{"formula": "Ge4O12TiZr", "sg": "C2, monoclinic", "xc": "PBEsol+DMFT", "largest lasting moment of a d shell in the paramagnet [μB]": 0.042, "largest instantaneous moment of a d shell [μB]": 1.167}
{"formula": "FeRh2S4", "sg": "P-1, triclinic", "case": "-1% [001] uniaxial strain", "xc": "PBEsol+DMFT", "largest lasting moment of a d shell in the paramagnet [μB]": 0.774, "largest instantaneous moment of a d shell [μB]": 1.735, "mass enhancement of the quasiparticles": 1.826}
{"formula": "TiMnSb", "sg": "P4/nmm", "case": "(001) surface, 12.1 Å film", "xc": "PBEsol+DMFT", "largest lasting moment of a d shell in the paramagnet [μB]": 0.287, "largest instantaneous moment of a d shell [μB]": 1.971, "mass enhancement of the quasiparticles": 1.334}
{"formula": "MoO6SrTe", "sg": "P312, trigonal", "xc": "PBEsol+DMFT", "largest lasting moment of a d shell in the paramagnet [μB]": 0.026, "largest instantaneous moment of a d shell [μB]": 1.581}